First-principles data

PuRbO3 (Pm-3m) / r2SCAN meta-GGA / magnetic moment 0.0 μB per atom
uranyl dihydroxide (UO2(OH)2) (Cmce), (001) surface plane, outermost layer OH, subsurface O / r²SCAN+rVV10 / surface energy 0.6 J/m²